## KYI3 [P6_3/m]
r²SCAN+rVV10 results
smallest eigenvalue of the plasma frequency tensor: 0.46 eV
solar absorptance of a flat surface: 79 %